Simulation summary

We ran DFT-r2SCAN on TlPu2S6 (Immm) and found that its magnitude of the Pu spin magnetic moment with spin-orbit coupling is 4.22 Bohr magnetons and its total spin magnetic moment with spin-orbit coupling is 8.68 μB per formula unit.

We ran DFT-HSE06 on NaBaCr2F9 (P2_1/c) and found that its max abs(m) in Cr atomic spheres is 2.39 Bohr magnetons.